Computed values

Compound	Symmetry	Case	Functional	Remark	Result
BaO3	Aea2	-	SevenNet-0+D3(BJ) (machine-learned potential)	-	minimum optical phonon frequency ω_min at the Γ point (imaginary modes negative) 36.87 cm-1
LaRu₂SiAs	I4mm, no. 107	at 2 GPa	r2SCAN	-	minimum optical phonon frequency ω_min at the Γ point (imaginary modes negative) 119.5 cm-1
Li₂GaBTe₄	I4̄, no. 82	-	MACE-MPA-0 (machine-learned potential)	-	minimum optical phonon frequency ω_min at the Γ point (imaginary modes negative) 51.95 cm-1
HfSnO₄	C2/c, no. 15	+1.5% biaxial strain in the (100) plane	PBEsol	-	minimum optical phonon frequency ω_min at the Γ point (imaginary modes negative) 101.3 cm-1; mean high-frequency relative permittivity 5.068; zero-frequency electronic refractive index (directional average) 2.251
M'-lutetium tantalate	-	-	r2SCAN	-	minimum optical phonon frequency ω_min at the Γ point (imaginary modes negative) 93.31 cm-1; isotropic average of the lattice thermal conductivity tensor at 300 K 4.784 W/m·K; κ_l,avg (300 K, no isotope scattering) 4.787 W/m·K
Mg2AgZn2Hg	C2/m	+2.25% biaxial strain in the (001) plane	WC	-	minimum optical phonon frequency ω_min at the Γ point (imaginary modes negative) 19.90 cm-1
Cr₃Cu₂	I4/mmm, no. 139	at 4 GPa	PBEsol	doubtful	minimum optical phonon frequency ω_min at the Γ point (imaginary modes negative) 161.2 cm-1
ordered Mg₀.₈Zn₀.₂O	I4/mmm, no. 139	-1.2% biaxial strain in the (001) plane	PBEsol	-	minimum optical phonon frequency ω_min at the Γ point (imaginary modes negative) 134.2 cm-1; isotropic average of the lattice thermal conductivity tensor at 300 K 22.89 W/m·K; lattice thermal conductivity perpendicular to the c axis at 300 K 26.24 W/m·K; κ_l,avg (300 K, no isotope scattering) 24.11 W/m·K
LaPdMnGe2	I-4m2	at 5 GPa	PBEsol	-	minimum optical phonon frequency ω_min at the Γ point (imaginary modes negative) 83.25 cm-1
YPd	Cmcm, no. 63	-	HSE06	-	minimum optical phonon frequency ω_min at the Γ point (imaginary modes negative) 91.90 cm-1
MgFePt2	P4/mmm	-	PBEsol	-	minimum optical phonon frequency ω_min at the Γ point (imaginary modes negative) 83.64 cm-1
KSeO2F	P21/m	-0.8% uniaxial strain along [100]	PBEsol	-	minimum optical phonon frequency ω_min at the Γ point (imaginary modes negative) 45.54 cm-1
Ba₃Mn₂O₅	Immm, no. 71	-	r2SCAN	not the ground state	minimum optical phonon frequency ω_min at the Γ point (imaginary modes negative) 74.83 cm-1
Hf₂GaSb₃	P4̄m2, no. 115	-	LDA	-	minimum optical phonon frequency ω_min at the Γ point (imaginary modes negative) 79.29 cm-1
Zr₃S₅Te	P3m1, no. 156	at 6 GPa	r2SCAN+D3(BJ)	-	minimum optical phonon frequency ω_min at the Γ point (imaginary modes negative) 38.31 cm-1
KNa₂VO₄	I4̄2m, no. 121	at 7.5 GPa	r2SCAN	-	minimum optical phonon frequency ω_min at the Γ point (imaginary modes negative) 145.7 cm-1